the study of adsorption in HSE06+D4 (starting from r2SCAN+rVV10's structures) gives the (10-14) face of rhombohedral Y2SiTe (R-3m) a sulfur adsorption energy E_ads at the HSE06-D4 level of -2.11 eV.